Computed values

Compound, Symmetry, Theory, Result
ZrNi4Sb, F-43m, GGA-PBEsol, unit cell volume (Z = 4) 321.3 Å³
ZrSiC2, P3m1, GGA-PBE, unit cell volume 161.7 Å³; number of formula units Z 3
ZrNb2Al, P4/mmm, GGA-PBEsol, unit cell volume (Z = 1) 72.26 Å³
simple cubic Bi, Pm-3m, GGA-PBE, unit cell volume 35.17 Å³; number of atoms in the cell 1
KSc2F7, C2/m, r2SCAN+rVV10, unit cell volume (Z = 4) 540.4 Å³
Al2VO5, Cmcm, r2SCAN+U, unit cell volume (32 atoms) 321.3 Å³; volume per atom 10.04 Å³
Nb6SnPb, Pm-3, GGA-PBE, unit cell volume 151.9 Å³; number of formula units Z 1
ScInN2, C2/m, GGA-PBEsol, unit cell volume 286.1 Å³; number of formula units Z 6